## Cd2OS (space group Pnma, orthorhombic)
SOGGA results
remark: doubtful: it relaxed to a cell whose proportions differ from the given one's by over 8%
cell volume V (Z = 4): 289.0 Å³
volume per atom: 18.06 Å³

## NdIr2Si2 (space group P4/nmm)
r2SCAN meta-GGA results
cell volume: 171.6 Å³
number of atoms in the cell: 10
volume per atom: 17.16 Å³

## BiTa2Ti (space group Cmcm, orthorhombic)
r2SCAN meta-GGA results
unit cell volume: 318.1 Å³
number of atoms in the cell: 16

## Ba2CuGe6Pt (space group Amm2, orthorhombic)
rev-vdW-DF2 results
conventional cell volume: 450.6 Å³
number of formula units Z: 2
volume per atom: 22.53 Å³

## Cl4H4NP (space group P21, monoclinic)
PBE+D3 results
unit cell volume (Z = 2): 367.2 Å³

## O4Rb2Re (space group C2/m, monoclinic)
r2SCAN meta-GGA results
cell volume: 570.6 Å³
number of formula units Z: 4
volume per atom: 20.38 Å³

## Ni4ScTi (space group F-43m, cubic)
MS1 results
unit cell volume: 306.4 Å³
number of formula units Z: 4
volume per atom: 12.77 Å³

## MgMoO4 (space group P21/c)
DFT (PBEsol) results
unit-cell volume: 642.5 Å³
number of atoms in the cell: 24

## MoSc2Si2 (space group C2/m, monoclinic)
r2SCAN meta-GGA results
unit cell volume: 358.2 Å³
number of atoms in the cell: 20

## SSe2TeZr2 (space group P3m1, trigonal)
HSE06+D3(BJ) results
volume of the unit cell: 145.1 Å³
number of formula units Z: 1

## CrN4Sc3 (space group P2/c, monoclinic)
MACE-MPA-0 (machine-learned potential) results
conventional cell volume (Z = 2): 170.6 Å³

## Co9Cu (space group Amm2, orthorhombic)
EAM (force field) results
unit cell volume (Z = 2): 223.8 Å³

## Mg2O4Zr (space group Imma, orthorhombic)
r2SCAN+D3(BJ)-ATM results
unit cell volume (Z = 4): 328.7 Å³
volume per atom: 11.74 Å³

## CoSi4Zr4 (space group C2/m, monoclinic)
PET-OMat-S (machine-learned potential) results
cell volume: 301.4 Å³
number of formula units Z: 2
volume per atom: 16.75 Å³

## Mg2ZnCdTe4 (space group Pm)
AM05 results
volume of the unit cell: 266.5 Å³
number of formula units Z: 1

## Cr (space group Im-3m, cubic)
PBE0 results
unit-cell volume: 28.32 Å³
number of atoms in the cell: 2